First-principles data

r2SCAN gives ε-iron ((11-20) in-plane biaxial strain of +1.5%, no out-of-plane cell relaxation) a lowest zone-centre optic mode frequency (negative when imaginary) of 232.7 cm^-1. r2SCAN gives BaSr2ZrO5 (space group Immm) a ΔE_hull of 58 meV atom⁻¹, a cohesion energy of 6.10 eV atom⁻¹ and a theoretical density of 5.38 g/cm³. r2SCAN+rVV10 gives C4H9NOS2 (space group P-1) a hole effective mass along a direction 17° from [111] of 2.4 m_0, a hole effective mass along a direction 20° from [1−10] of 5.1 m_0 and a hole effective mass along a direction 21° from [10−1] of 12 m_0. r2SCAN gives CoRu5Al6 (space group Immm) a ħω_p of 4.40 eV, a √⟨v_F²⟩ of 3.43 ×10⁵ m/s, a figure of merit ρ0λ of 10.1 ×10⁻¹⁶ Ω m², a ħω_p,min of 4.21 eV, an ωp,max of 4.69 eV and a product of bulk resistivity and mean free path (ρ0λ) along the optimal axis of 9.52 ×10⁻¹⁶ Ω m². HSE06 gives anti-La2O3-type magnesium nitride ((11-20) biaxial strain, ε = -1.5%) a calculated minimum direct energy gap of 2.950 eV, a hole effective mass (harmonic mean over directions) of 0.483 m_0, an elastic strain energy of 3.485 meV atom⁻¹ and a direction-averaged in-plane stress σip (positive for tension) of -3.321 GPa. In experiments on unstrained Mg3N2 (anti-bixbyite, Ia-3), the band gap is 2.8 eV. r2SCAN predicts that SrTiGe2O7 (space group C2) has a hydrostatic bulk modulus of 113 GPa. r2SCAN gives KOCN (space group Ima2) a shear modulus of 15 GPa and a Young's modulus (Y) of 37 GPa. r2SCAN+rVV10 gives non-crystalline Ge0.05P0.15Te0.47S0.33 (remark: a learned potential made the glass; the alloy has partly unmixed) a specific heat capacity in the harmonic approximation at 100 K of 0.206 kJ/(kg K), a specific heat capacity in the harmonic approximation at 150 K of 0.245 kJ/(kg K), a specific heat capacity in the harmonic approximation at 200 K of 0.267 kJ/(kg K), a specific heat capacity in the harmonic approximation at 250 K of 0.281 kJ/(kg K), a specific heat capacity in the harmonic approximation at 300 K of 0.290 kJ/(kg K) and a specific heat capacity in the harmonic approximation at 400 K of 0.301 kJ/(kg K).